DFT results

Crystal; Symmetry; Method; Energy above the convex hull [meV per atom]; Energy of cohesion [eV per atom]; DOS at EF [per eV per atom]; γ_bare [mJ/(mol K²)]; Density [g/cm³]; SOC-corrected formation energy [eV per atom]
orthorhombic YSc2Pt; Immm; r²SCAN; 102; 5.15; 1.07; 10.04; 6.72; -0.682